Calculated properties

According to r2SCAN meta-GGA, Zn3BN3 (I-43m) has a volume of the conventional unit cell of 644.0 Å³, a number of atoms in the cell of 56 and a volume per atom of 11.50 Å³.